Computed values

formula, symmetry, theory, "unit cell volume (hexagonal axes, 15 atoms) [Å³]", volume per atom [Å³]
rhombohedral Bi₂Se₃, R3̄m, rev-vdW-DF2, 436.5, 29.10